{"formula": "SiAl2", "sg": "I4/mmm", "xc": "PET-OMAD-S (machine-learned potential)", "volume of the conventional unit cell [Å³]": 92.07, "number of atoms in the cell": 6}
{"formula": "double perovskite Sr2CoNbO6", "sg": "Fm-3m", "xc": "PET-MAD-S 1.6 (machine-learned potential)", "unit cell volume [Å³]": 467.3, "number of atoms in the cell": 40}
{"formula": "ICl", "sg": "P21/c", "xc": "RPBE", "remark": "it relaxed far from the starting structure", "volume of the conventional unit cell (Z = 8) [Å³]": 982.4}
{"formula": "Rh3Li2", "sg": "R-3m", "xc": "MACE-MPA-0 (machine-learned potential)", "unit cell volume (hexagonal axes) [Å³]": 218.6, "number of atoms in the cell": 15, "volume per atom [Å³]": 14.57}